Simulation summary

| crystal | space group | method | remark | result |
|---|---|---|---|---|
| AuSb3Zr5 | P6_3/mcm | DFT-r2SCAN | - | volume of the unit cell 387.7 Å³; number of formula units Z 2; volume per atom 21.54 Å³ |
| ordered CoAs0.5P0.5 | P2_1/m | DFT-r2SCAN | - | volume of the conventional unit cell (8 atoms) 98.56 Å³ |
| GeHfO4 | C2/m | DFT-PBEsol | - | unit-cell volume 306.9 Å³; number of formula units Z 4 |
| D019 GaMn3 | - | DFT-PBEsol | - | unit cell volume (8 atoms) 90.68 Å³ |
| CdPbSe2 | P3m1 | DFT-PBE | - | conventional cell volume 138.8 Å³; number of formula units Z 1 |
| CuAlTe2 | Pm | PET-OMAD-S+D3(BJ) (machine-learned potential) | doubtful | volume of the conventional unit cell 91.81 Å³; number of atoms in the cell 4 |
| ordered ScIn0.5Ga0.5O3 | Cm | DFT-PBE | - | unit cell volume 250.8 Å³; number of atoms in the cell 20 |
| ordered NiGe0.25Si0.75 | P2_1 | DFT-PBEsol | - | volume of the unit cell 194.3 Å³; number of atoms in the cell 16 |
| GeMg4Si | R-3m | PET-MAD-S 1.6 (machine-learned potential) | - | cell volume (hexagonal axes) 383.3 Å³; number of formula units Z 3 |
| ZnSO4·7H2O | P212121 | vdW-DF-cx | - | volume of the conventional unit cell (108 atoms) 952.6 Å³ |
| Bi2CaCd | I4/mmm | DFT-r2SCAN | - | unit-cell volume (16 atoms) 472.5 Å³ |
| (NO2)BiF6 | Cmmm | r²SCAN+rVV10 | - | cell volume 271.2 Å³; number of atoms in the cell 20; volume per atom 13.56 Å³ |